Calculated properties

r²SCAN+rVV10 run on PbCl3 in Pmmn finished: orbital-resolved DOS at EF for Pb 6s (eV⁻¹ per Pb atom) = 0.002, orbital-resolved DOS at EF for Pb 6p (eV⁻¹ per Pb atom) = 0.004, orbital-resolved DOS at EF for Cl 3p (eV⁻¹ per Cl atom) = 0.14